PBEsol+DMFT at 600 K with a fixed double counting, paramagnetic gives CoRu3 in P-6m2 a paramagnet's gap by DMFT of 0.0 eV, a mass enhancement by DMFT of 1.58, an electronic heat capacity coefficient γ by DMFT, per formula unit of 18.4 mJ/(mol K²), a largest instantaneous local moment along one axis by DMFT of 1.62 μB and a paramagnet's largest lasting local moment along one axis by DMFT of 0.59 μB. PBEsol+DMFT at 600 K with a fixed double counting, paramagnetic gives Ti3Cr2MnGe3 in Amm2 (double counting: fixed, kelvin: 600) a paramagnet's gap by DMFT of 0.0 eV, a lasting local moment by DMFT of 2.20 μB and an instantaneous local moment by DMFT of 2.81 μB. r2SCAN+DMFT at 600 K with a fixed double counting, paramagnetic gives Hf2TiN in Immm a paramagnet's gap by DMFT of 0.0 eV, a mass enhancement by DMFT of 1.10, an electronic heat capacity coefficient γ by DMFT, per formula unit of 4.2 mJ/(mol K²), a largest instantaneous local moment along one axis by DMFT of 1.52 μB and a paramagnet's largest lasting local moment along one axis by DMFT of 0.10 μB. PBEsol+DMFT at 600 K with a fixed double counting, paramagnetic gives NiPd8B in C2/m (double counting: fixed, bands: pbesol, kelvin: 600) a paramagnet's gap by DMFT of 0.0 eV, a paramagnet's largest lasting local moment along one axis by DMFT of 0.82 μB and a largest instantaneous local moment along one axis by DMFT of 1.04 μB. r2SCAN+DMFT at 600 K with a fixed double counting, paramagnetic predicts that HfMn6Sn6 in P6/mmm (double counting: fixed, kelvin: 600) has a paramagnet's gap by DMFT of 0.0 eV, a paramagnet's largest lasting local moment along one axis by DMFT of 2.80 μB and a largest instantaneous local moment along one axis by DMFT of 3.18 μB. PBEsol+DMFT at 600 K with a fixed double counting, paramagnetic predicts that NbVSb4 in Cm (double counting: fixed, bands: pbesol, kelvin: 600) has a paramagnet's gap by DMFT of 0.0 eV, a mass enhancement by DMFT of 1.21, an electronic heat capacity coefficient γ by DMFT, per formula unit of 2.7 mJ/(mol K²), a paramagnet's largest lasting local moment along one axis by DMFT of 0.17 μB and a largest instantaneous local moment along one axis by DMFT of 1.96 μB. r2SCAN+DMFT at 600 K with a fixed double counting, paramagnetic gives ordered Mn3Ge0.5Si0.5 in P4/mmm (double counting: fixed, kelvin: 600) a paramagnet's gap by DMFT of 0.0 eV and a largest instantaneous local moment along one axis by DMFT of 2.76 μB. PBEsol+DMFT at 600 K with a fixed double counting, paramagnetic predicts that Y2Co2Al in Immm has a paramagnet's gap by DMFT of 0.0 eV, a mass enhancement by DMFT of 1.47, an electronic heat capacity coefficient γ by DMFT, per formula unit of 19.2 mJ/(mol K²), a largest instantaneous local moment along one axis by DMFT of 1.47 μB and a paramagnet's largest lasting local moment along one axis by DMFT of 0.38 μB. PBEsol+DMFT at 600 K with a fixed double counting, paramagnetic gives NbCr4Al7 in P4/mmm (double counting: fixed, bands: pbesol, kelvin: 600) a paramagnet's gap by DMFT of 0.0 eV, a paramagnet's largest lasting local moment along one axis by DMFT of 2.91 μB and a largest instantaneous local moment along one axis by DMFT of 3.30 μB.